{"formula": "Sc7Cl12", "sg": "R3, No. 146", "xc": "Meep, on r2SCAN with the gap of HSE06", "wire-grid extinction ratio at 248 nm [dB]": 3.7, "wire-grid transmittance at 248 nm [%]": 76}
{"formula": "AgNb2Te4", "sg": "Pm, No. 6", "xc": "Meep, on r2SCAN+rVV10", "wire-grid extinction ratio at 248 nm [dB]": 33.0, "wire-grid transmittance at 248 nm [%]": 46}
{"formula": "SrAg2SiSe4", "sg": "I222, No. 23", "case": "gap: own, wavelength: 248, period: 100, width: 30, height: 150", "xc": "Meep, on r2SCAN", "wire-grid extinction ratio at 248 nm [dB]": 36.6, "wire-grid transmittance at 248 nm [%]": 44}
{"formula": "Li2HfMoO6", "sg": "R3, No. 146", "case": "gap: HSE06, wavelength: 248, period: 100, width: 30, height: 150", "xc": "Meep, on r2SCAN with the gap of HSE06", "wire-grid extinction ratio at 248 nm [dB]": 45.3, "wire-grid transmittance at 248 nm [%]": 38}